compound, symmetry, functional, result
C1 F1 Na1 O3 Rb2, C2, r2SCAN meta-GGA, cell volume (Z = 4) 527.7 Å³; volume per atom 16.49 Å³
Al3 Ge2 Mg3 Pd1, P-62m, r2SCAN meta-GGA, cell volume 157.7 Å³; number of formula units Z 1; volume per atom 17.52 Å³
Ge1 Si3, C2/m, HSE06 hybrid DFT, cell volume 331.8 Å³; number of formula units Z 4
Co2AlSi2, P-3m1, GGA-PBEsol, cell volume (Z = 1) 60.19 Å³